Simulation summary

Formula	Symmetry	Method	Cell volume (10 atoms) [Å³]	Volume per atom [Å³]
tetragonal PtSr2H2	No. 139	r2SCAN+rVV10	191.1	19.11